Crystal & Space group & Case & Method & Remark & Calculated band gap E_g [eV] \\
\hline
Cu4TeSe5 & I4/m & - & AM05 & - & 0.00 \\
Ca2SbN3 & C2/c & - & r²SCAN+D3(BJ)-ATM & - & 1.76 \\
RbCaErBr6 & P-31c & - & hybrid DFT (HSE06) & 4f levels left out & 5.99 \\
Rh5Mg & R32 & biaxial ε_∥ = -2.4%, (0001) plane & HSE12s & - & 0.00 \\